cubic VSrO$_{3}$ (space group Pm-3m, #221)
functional: G₀W₀@r²SCAN
inelastic lifetime τ of 2 eV electrons in the G0W0 approximation: 1.1 fs
inelastic mean free path of electrons at 2 eV from one-shot GW: 0.3 nm
inelastic mean free path of electrons at 5 eV from one-shot GW: 0.3 nm

Ga4Si (space group I4/m)
functional: G₀W₀@r²SCAN
inelastic lifetime τ of 2 eV electrons in the G0W0 approximation: 13.2 fs
inelastic mean free path of electrons at 2 eV from one-shot GW: 19.2 nm
inelastic mean free path of electrons at 5 eV from one-shot GW: 3.4 nm
τ$_{h}$ at 2 eV (G₀W₀): 11.1 fs
hole IMFP at 2 eV (G0W0): 15.0 nm

trigonal Bi$_{2}$Mg$_{2}$Th (space group P-3m1, #164), start: r²SCAN
functional: G₀W₀@r²SCAN
inelastic lifetime τ of 2 eV electrons in the G0W0 approximation: 1.6 fs
inelastic mean free path of electrons at 2 eV from one-shot GW: 0.4 nm
τ$_{h}$ at 2 eV (G₀W₀): 14.0 fs
hole IMFP at 2 eV (G0W0): 6.5 nm
inelastic mean free path of electrons at 5 eV from one-shot GW: 0.8 nm

hexagonal GaW$_{2}$C (space group P6$_{3}$/mmc, #194)
functional: G₀W₀@r²SCAN
inelastic lifetime τ of 2 eV electrons in the G0W0 approximation: 4.8 fs
inelastic mean free path of electrons at 2 eV from one-shot GW: 2.26 nm
inelastic mean free path of electrons at 5 eV from one-shot GW: 0.9 nm
τ$_{h}$ at 2 eV (G₀W₀): 6.4 fs
hole IMFP at 2 eV (G0W0): 2.9 nm